tetragonal AuRuNb2 (space group I4/mmm) by r2SCAN meta-GGA → interband imaginary permittivity ε″ at 0.5 eV 51, interband imaginary permittivity ε″ at 0.75 eV 33, interband imaginary permittivity ε″ at 1 eV 27, interband imaginary permittivity ε″ at 1.25 eV 31, interband imaginary permittivity ε″ at 1.5 eV 37, interband imaginary permittivity ε″ at 2 eV 34
monoclinic RhNb2S6 (space group C2/m) by r2SCAN+rVV10 → interband imaginary permittivity ε″ at 3 eV 9.5, interband imaginary permittivity ε″ at 5 eV 11
VCrP2 (space group P-3m1) by r2SCAN meta-GGA → interband imaginary permittivity ε″ at 0.5 eV 35, interband imaginary permittivity ε″ at 0.75 eV 52, interband imaginary permittivity ε″ at 1 eV 39, interband imaginary permittivity ε″ at 1.25 eV 29, interband imaginary permittivity ε″ at 1.5 eV 27, interband imaginary permittivity ε″ at 2 eV 17
orthorhombic CoTiB (space group Pnma) by r2SCAN meta-GGA → interband imaginary permittivity ε″ at 0.5 eV 47, interband imaginary permittivity ε″ at 0.75 eV 37, interband imaginary permittivity ε″ at 1 eV 39, interband imaginary permittivity ε″ at 1.25 eV 38, interband imaginary permittivity ε″ at 1.5 eV 32, interband imaginary permittivity ε″ at 2 eV 29
BaCa3Pd (space group Pm-3m) by r2SCAN meta-GGA → interband imaginary permittivity ε″ at 3 eV 3.9, interband imaginary permittivity ε″ at 5 eV 2.6
orthorhombic In6PdMg5 (space group Immm) by r2SCAN meta-GGA → interband imaginary permittivity ε″ at 3 eV 8.4, interband imaginary permittivity ε″ at 5 eV 2.3
tetragonal CuNiBaSb2 (space group I-4m2) by r2SCAN meta-GGA → interband imaginary permittivity ε″ at 0.5 eV 18, interband imaginary permittivity ε″ at 0.75 eV 22, interband imaginary permittivity ε″ at 1 eV 31, interband imaginary permittivity ε″ at 1.25 eV 26, interband imaginary permittivity ε″ at 1.5 eV 17, interband imaginary permittivity ε″ at 2 eV 9.5
tetragonal Th3Si2 (space group P4/mbm) by r2SCAN meta-GGA → interband imaginary permittivity ε″ at 3 eV 13, interband imaginary permittivity ε″ at 5 eV 7.4
cubic AgPtPd6 (space group Fm-3m) by r2SCAN meta-GGA → interband imaginary permittivity ε″ at 3 eV 8.9, interband imaginary permittivity ε″ at 5 eV 5.0
hexagonal CuHf5Sb3 (space group P6_3/mcm) by r2SCAN meta-GGA → interband imaginary permittivity ε″ at 0.5 eV 68, interband imaginary permittivity ε″ at 0.75 eV 47, interband imaginary permittivity ε″ at 1 eV 34, interband imaginary permittivity ε″ at 1.25 eV 26, interband imaginary permittivity ε″ at 1.5 eV 22, interband imaginary permittivity ε″ at 2 eV 20
SmIrSb (space group Pnma) by r2SCAN meta-GGA → interband imaginary permittivity ε″ at 3 eV 13, interband imaginary permittivity ε″ at 5 eV 10
NiRhO4 (space group I41md) by r2SCAN+U → interband imaginary permittivity ε″ at 3 eV 5.6, interband imaginary permittivity ε″ at 5 eV 7.6
Mg5Au4Ga (space group P4/mmm) by r2SCAN meta-GGA → interband imaginary permittivity ε″ at 0.5 eV 72, interband imaginary permittivity ε″ at 0.75 eV 35, interband imaginary permittivity ε″ at 1 eV 50, interband imaginary permittivity ε″ at 1.25 eV 29, interband imaginary permittivity ε″ at 1.5 eV 27, interband imaginary permittivity ε″ at 2 eV 10
orthorhombic AlZnAuNb (space group Pmmm) by r2SCAN meta-GGA → interband imaginary permittivity ε″ at 3 eV 13, interband imaginary permittivity ε″ at 5 eV 12
Nb4ZnGeC2 (space group P-6m2) by r2SCAN meta-GGA → interband imaginary permittivity ε″ at 0.5 eV 83, interband imaginary permittivity ε″ at 0.75 eV 60, interband imaginary permittivity ε″ at 1 eV 45, interband imaginary permittivity ε″ at 1.25 eV 34, interband imaginary permittivity ε″ at 1.5 eV 27, interband imaginary permittivity ε″ at 2 eV 20
Y8RhGa2 (space group C2/m) by r2SCAN meta-GGA → interband imaginary permittivity ε″ at 0.5 eV 56, interband imaginary permittivity ε″ at 0.75 eV 44, interband imaginary permittivity ε″ at 1 eV 37, interband imaginary permittivity ε″ at 1.25 eV 27, interband imaginary permittivity ε″ at 1.5 eV 24, interband imaginary permittivity ε″ at 2 eV 18
tetragonal Sn4ZnAu3La2 (space group P-4m2) by r2SCAN meta-GGA → interband imaginary permittivity ε″ at 0.5 eV 33, interband imaginary permittivity ε″ at 0.75 eV 31, interband imaginary permittivity ε″ at 1 eV 31, interband imaginary permittivity ε″ at 1.25 eV 29, interband imaginary permittivity ε″ at 1.5 eV 24, interband imaginary permittivity ε″ at 2 eV 25
monoclinic NiNbZrSi2 (space group C2/m) by r2SCAN meta-GGA → interband imaginary permittivity ε″ at 3 eV 16, interband imaginary permittivity ε″ at 5 eV 11
tetragonal SnInAg5 (space group P4/mmm) by r2SCAN meta-GGA → interband imaginary permittivity ε″ at 3 eV 6.7, interband imaginary permittivity ε″ at 5 eV 4.0
cubic Rh4Ca3Ge4 (space group I-43m) by r2SCAN meta-GGA → interband imaginary permittivity ε″ at 3 eV 9.1, interband imaginary permittivity ε″ at 5 eV 6.1
rhombohedral Sn2ZnAu (space group R3m) by r2SCAN meta-GGA → interband imaginary permittivity ε″ at 3 eV 10, interband imaginary permittivity ε″ at 5 eV 3.3
TiNb4Mn5 (space group P4/mmm) by r2SCAN meta-GGA → interband imaginary permittivity ε″ at 0.5 eV 16, interband imaginary permittivity ε″ at 0.75 eV 11, interband imaginary permittivity ε″ at 1 eV 17, interband imaginary permittivity ε″ at 1.25 eV 24, interband imaginary permittivity ε″ at 1.5 eV 33, interband imaginary permittivity ε″ at 2 eV 46
monoclinic Sc4NS (space group C2/m) by r2SCAN meta-GGA → interband imaginary permittivity ε″ at 3 eV 6.5, interband imaginary permittivity ε″ at 5 eV 5.9
Ni2HfAl (space group P63/mmc) by r2SCAN meta-GGA → interband imaginary permittivity ε″ at 3 eV 17, interband imaginary permittivity ε″ at 5 eV 8.5
tetragonal ZnIrRu (space group I4mm) by r2SCAN meta-GGA → interband imaginary permittivity ε″ at 0.5 eV 46, interband imaginary permittivity ε″ at 0.75 eV 52, interband imaginary permittivity ε″ at 1 eV 67, interband imaginary permittivity ε″ at 1.25 eV 49, interband imaginary permittivity ε″ at 1.5 eV 30, interband imaginary permittivity ε″ at 2 eV 31
orthorhombic RuZr2B6 (space group Pbam) by r2SCAN meta-GGA → interband imaginary permittivity ε″ at 0.5 eV 79, interband imaginary permittivity ε″ at 0.75 eV 54, interband imaginary permittivity ε″ at 1 eV 46, interband imaginary permittivity ε″ at 1.25 eV 26, interband imaginary permittivity ε″ at 1.5 eV 21, interband imaginary permittivity ε″ at 2 eV 17
tetragonal Ru5TaSc4 (space group P4/mmm) by r2SCAN meta-GGA → interband imaginary permittivity ε″ at 3 eV 16, interband imaginary permittivity ε″ at 5 eV 14
tetragonal Ga2Rh4NiCo (space group P4/mmm) by r2SCAN meta-GGA → interband imaginary permittivity ε″ at 0.5 eV 16, interband imaginary permittivity ε″ at 0.75 eV 20, interband imaginary permittivity ε″ at 1 eV 27, interband imaginary permittivity ε″ at 1.25 eV 35, interband imaginary permittivity ε″ at 1.5 eV 34, interband imaginary permittivity ε″ at 2 eV 30
orthorhombic GaTi2B2 (space group Cmmm) by r2SCAN meta-GGA → interband imaginary permittivity ε″ at 3 eV 16, interband imaginary permittivity ε″ at 5 eV 13
tetragonal In3AgCa4 (space group P4/mmm) by r2SCAN meta-GGA → interband imaginary permittivity ε″ at 3 eV 7.3, interband imaginary permittivity ε″ at 5 eV 3.9
tetragonal dysprosium nickel borocarbide (space group I4/mmm) by r2SCAN meta-GGA → interband imaginary permittivity ε″ at 0.5 eV 19, interband imaginary permittivity ε″ at 0.75 eV 25, interband imaginary permittivity ε″ at 1 eV 20, interband imaginary permittivity ε″ at 1.25 eV 16, interband imaginary permittivity ε″ at 1.5 eV 17, interband imaginary permittivity ε″ at 2 eV 17
tetragonal InPt6Mo (space group P4/mmm) by r2SCAN meta-GGA → interband imaginary permittivity ε″ at 0.5 eV 57, interband imaginary permittivity ε″ at 0.75 eV 45, interband imaginary permittivity ε″ at 1 eV 39, interband imaginary permittivity ε″ at 1.25 eV 42, interband imaginary permittivity ε″ at 1.5 eV 41, interband imaginary permittivity ε″ at 2 eV 41